Q: What does r²SCAN give for FePd2 (I4/mmm)?
A: The Fe 3d projected DOS at the Fermi level (states/eV per Fe atom) is 0.63 and the Pd 4d projected DOS at the Fermi level (states/eV per Pd atom) is 0.24.

Q: What does r²SCAN give for orthorhombic Mg2Rh2B (No. 65)?
A: The ρλ along the worst axis is 33.1 ×10⁻¹⁶ Ω m².

Q: What does r²SCAN give for the (01-11) facet of trigonal Ni2Cu3 (No. 164)?
A: The work function φ is 4.8 eV.

Q: What does r²SCAN give for hexagonal CaIr2In9 (No. 191)?
A: The atomic volume is 24 Å3/atom.

Task: estimate the r²SCAN result for TaPt5 (P2/m).
Answer: density of states within about 0.4 eV of the Fermi energy 0.681 states/eV per atom

Q: What does r²SCAN give for the 99Ru Mössbauer effect in monoclinic Y6RuIn3 (No. 11)?
A: The Ru Mössbauer isomer shift with respect to ruthenium metal is -0.04 mm/s, the signed quadrupole coupling constant (QCC) of Ru is -0.60 mm/s, the zz component of the Ru electric-field-gradient tensor in its principal axis system is -7.74 ×10²¹ V/m² and the quadrupole asymmetry parameter for ruthenium is 0.32.

Q: What does r2SCAN+rVV10 with HSE06 band edges give for Pm-3m PdCu3(110) on Fm-3m Na2Te(110), fit 2 (remark: this method failed a lab check: a barrier's change between two metals on one substrate)?
A: The φBn is 1.08 eV and the φBp is 1.64 eV.

Q: What does r2SCAN+rVV10 give for the point defect Co_Pt (8-fold site) in trigonal Pt2AuZn7 (No. 156) (1/6 substitution)?
A: The density of states within about 0.4 eV of the Fermi energy is 0.342 states/eV per atom.

Task: estimate the r2SCAN+SOC result for urea (CH4ON2) (P-421m).
Answer: valence-band spin splitting Δv 0.00 meV and CB spin splitting 0.00 meV

Q: What does r2SCAN+U give for the (1-11) surface of NiFeTi2O6 (P1) (on: cation)?
A: The CO adsorption energy at a metal or metalloid cation site is -0.66 eV.

Task: estimate the GGA-PBEsol result for the (10-10) surface of Y3PtAl3Si2 (P-62m) (5.9 Å film).
Answer: surface energy γ 1.4 J/m2

Task: estimate the r²SCAN result for trigonal Ba3ZnOs2O9 (No. 164).
Answer: maximum atomic magnetic moment μ_max 1.15 μB, magnetic polarization J 0.00 T and FM stabilisation energy against the most favourable competing order -259 meV per magnetic atom

Q: What does r2SCAN with HSE06 band edges give for Sb vacancy in La3Cu3Sb4 (I-43d) (in the growth that favours it most)?
A: The formation energy (charge -1, Fermi level at VBM) is 2.69 eV and the formation energy (charge -2, Fermi level at VBM) is 3.69 eV.

Task: estimate the GW (G0W0@r2SCAN) result for rhombohedral potassium iodate (KIO3) (No. 161).
Answer: calculated band gap 5.3 eV
Experimentally, KIO3 (P1) has an optical gap of 4.02 eV (single crystal, 298 K, optical absorption edge).

Task: estimate the r²SCAN result for cubic ScNi4Cd (No. 216).
Answer: density of states at the Fermi level 0.62 per eV per atom

Q: What does r²SCAN give for Y6C2NS3 (C2/m)?
A: The volume-normalised absorption cross-section of a small spherical particle in water over 400–700 nm is 12 μm²/μm³ and the volume-normalised absorption cross-section of a small spherical particle in water over 700–1350 nm is 13 μm²/μm³.

Task: estimate the r²SCAN result for CaZn2(O2)(PO4)2 (C2/c).
Answer: per-axis rms displacement of Ca atoms from equilibrium at 0 K 0.051 angstrom, per-axis rms displacement of Zn atoms from equilibrium at 0 K 0.046 angstrom, per-axis rms displacement of P atoms from equilibrium at 0 K 0.043 angstrom and per-axis rms displacement of O atoms from equilibrium at 0 K 0.073 angstrom

Q: What does r2SCAN with HSE06 band edges give for Zn vacancy in Mg2CdZnS4 (I-42m) (remark: further charges may be stable)?
A: The number of unpaired spins in charge state +3 is 1, the number of unpaired spins in charge state +2 is 0.00, the number of unpaired spins in charge state 0 is 0.00, the number of unpaired spins in charge state -1 is 1 and the number of unpaired spins in charge state -2 is 0.00.

Q: What does HSE give for the point defect V_N in trigonal SrMg2N2 (No. 164) (remark: further charges may be stable)?
A: The (3+/2+) defect level above the top of the valence band is 0.18 eV, the (3+/2+) defect level below the bottom of the conduction band is 2.73 eV, the (2+/1+) defect level above the top of the valence band is 0.97 eV, the (2+/1+) defect level below the bottom of the conduction band is 1.94 eV, the (1+/0) defect level above the top of the valence band is 2.90 eV and the (1+/0) defect level below the bottom of the conduction band is 0.01 eV.

Q: What does r²SCAN give for orthorhombic Ca5In2P6 (No. 55)?
A: The n-type DOS effective mass is 0.76 m0, the Nc at 300 K is 1.7e+19 per cm³, the gap to the next-higher conduction band is 0.00 eV, the hole mass is 0.63 m0, the hole DOS effective mass is 2.5 m0 and the NV (300 K) is 1e+20 per cm³.

Q: What does r²SCAN give for the (010) surface of KNdW2O8 (C2/m) (ending in Nd over 2 O and W, from the bulk band edges) (remark: 4f levels left out)?
A: The VBM depth below vacuum is 5.4 eV.

Task: estimate the r2SCAN+rVV10 result for monoclinic C11H19NO5 (No. 4).
Answer: electron effective mass m* 18.00 m0

Q: What does r²SCAN give for orthorhombic La3In3Al2 (No. 63)?
A: The volume dependence of the magnetic moment, ∂ln m/∂ln V is 0.14 and the bulk modulus is 58.7 GPa.

Task: estimate the r2SCAN+rVV10 result for nevskite (bismuth monoselenide) (No. 164) (at T = 300 K).
Answer: cubic anharmonic force as a percentage of the harmonic force at classical thermal displacements 21, percent 4-phonon contribution to τ⁻¹ of heat-carrying phonons 11 and wave-like tunneling share of κL in percent 10

Task: estimate the r2SCAN+rVV10 with HSE06 band edges result for interstitial S in HgCd3S4 (P-43m).
Answer: zero-phonon line energy E_ZPL for capture of an electron by the defect with charge +1 1.06 eV, Franck–Condon shift for electron capture at charge +1 0.52 eV, photoluminescence peak energy for radiative recombination of a conduction-band electron with the defect in charge state +1 0.54 eV and PL band width W(300 K) for electron capture by the +1 state 0.41 eV

Task: estimate the GGA-PBEsol result for monoclinic Ga2As2Se3Te3 (No. 10) (ε_[010] = +1%, uniaxial).
Answer: density of states within about 0.2 eV of the Fermi energy 0.296 states/eV per atom

Q: What does r2SCAN+U give for triclinic CuFe2(AsO4)2(OH)2 (No. 2)?
A: The magnetization M is 0.0 μB/atom.

Q: What does r²SCAN give for orthorhombic CaLaAgSi3 (No. 69)?
A: The temperature coefficient of resistivity at 300 K is 0.37 % per K, the ρ(77 K) is 9.4 micro-ohm cm, the 8 nm wire resistivity at 300 K along the best of three axes is 58 micro-ohm cm, the current-weighted electron mean free path at 300 K is 4.4 nm, the Drude momentum relaxation time at 300 K is 8.5 fs and the electronic thermal conductivity LσT at 300 K (Wiedemann–Franz) is 12 W/(m·K).

Q: What does r2SCAN+U give for triclinic Sr2MnMoO6 (No. 1)?
A: The formation energy relative to the convex hull is 11 meV atom⁻¹ and the crystal density is 5.56 g cm⁻³.
Experiment gives Sr2MnMoO6 ((NH4)3FeF6 type, Fm-3m) a density of 5.516 g/cm³ (X-ray density).

Task: estimate the r²SCAN result for monoclinic MnCo4Sn6 (No. 8).
Answer: zz component of the Mn electric-field-gradient tensor in its principal axis system 3.28 ×10²¹ V/m², quadrupole asymmetry parameter for manganese 0.24, Mn quadrupolar coupling constant CQ (absolute value) 26.2 MHz and highest ν_NQR(Mn) 7.76 MHz

Task: estimate the GGA-PBEsol result for orthorhombic WCo6Al5 (No. 65) (ferromagnetic order).
Answer: a-axis lattice constant 4.060 angstrom, lattice parameter b 12.14 angstrom, unit cell dimension c 5.698 angstrom, crystal density 7.951 g cm⁻³ and mean NN distance 2.467 angstrom

Task: estimate the r²SCAN result for tetragonal Ti8GaC4 (No. 87).
Answer: atomic volume 13 Å3/atom